Sn2CSe6 [C222] by DFT (PBEsol) -> volume of the unit cell 593.5 Å³, number of atoms in the cell 18
Ga3AlAs4 [P3m1] by r2SCAN meta-GGA -> volume of the unit cell 182.3 Å³, number of formula units Z 1
Mn2CoNi [Pmmm] by DFT-LDA -> volume of the unit cell (4 atoms) 39.54 Å³
Bi12In19IrO48 [P-1] by r2SCANh -> volume of the unit cell (80 atoms) 1174 Å³, volume per atom 14.67 Å³
TlPtBiO6 [P312] by PET-MAD-S 1.6 (machine-learned potential) -> volume of the unit cell (Z = 1) 118.8 Å³
Ti4Mo4C3N [I4mm] by MACE-MPA-0 (machine-learned potential) -> volume of the unit cell 292.3 Å³, number of formula units Z 2
CoAlGe [P4/nmm] by r2SCAN meta-GGA -> volume of the unit cell (6 atoms) 84.38 Å³, volume per atom 14.06 Å³
ordered In0.5Ga0.5P0.5Sb0.5 [P3m1] by DFT-LDA -> volume of the unit cell 105.5 Å³, number of atoms in the cell 4
Sr2Cu2InSi [P4mm] by optB86b-vdW -> volume of the unit cell (6 atoms) 142.0 Å³
CrTiBr6 [P-31c] by r2SCAN+rVV10 -> volume of the unit cell (16 atoms) 440.8 Å³
U2Co2Sn [P4/mbm] by DFT (PBEsol) -> volume of the unit cell 174.5 Å³, number of atoms in the cell 10
CdNi3O4 [Pm-3n] by r2SCAN meta-GGA -> volume of the unit cell (16 atoms) 159.7 Å³